First-principles data

r²SCAN run on non-crystalline iron-zirconium-boron (74 at.% Fe, 10 at.% Zr and 16 at.% B) (remark: a learned potential made the glass) finished: harmonic specific heat at 500 K = 0.455 J/g·K, harmonic specific heat at 600 K = 0.461 J/g·K
r²SCAN+rVV10 with HSE06 band edges run on Pt3Sn(111) on ZrO2(210) (polar orthorhombic hafnia structure) finished: n-SBH = 2.64 eV